{"compound": "ordered Al0.4In0.6P0.8Sb0.2", "space_group": "R3m", "method": "SevenNet-l3i5 (machine-learned potential)", "remark": "without LO-TO splitting", "highest phonon wavenumber at q = 0 (without LO–TO splitting) [1/cm]": 397}